DFT results

* Tl$_{3}$Sc$_{3}$HfS$_{8}$ in #166: r²SCAN mean Bader basin volume (Tl) 29.4 Å³, mean Bader basin volume (Sc) 10.1 Å³, mean Bader basin volume (Hf) 12.3 Å³, mean Bader basin volume (S) 28.6 Å³
* BaPdTeO$_{6}$ in #149, palladium antisite on the tellurium site (PdTe): r2SCAN with HSE06 band edges unpaired electrons (charge +1) 1, unpaired electrons (charge 0) 2, unpaired electrons (charge -1) 1, unpaired electrons (charge -2) 0.00
* ordered Hf$_{0.25}$Ti$_{0.75}$O$_{2}$ in #8: GW (G0W0 from PBE) calculated smallest direct gap 4.137 eV
* Bi$_{2}$Te$_{2}$O$_{7}$ in #12, conduction electrons: HSE06+SOC Seebeck coefficient at 600 K (doping 1e+18 per cm³) -698 μV/K, Seebeck coefficient at 600 K (doping 1e+19 per cm³) -500 μV/K, Seebeck coefficient at 600 K (doping 1e+20 per cm³) -310 μV/K, Seebeck coefficient at 600 K (doping 1e+21 per cm³) -141 μV/K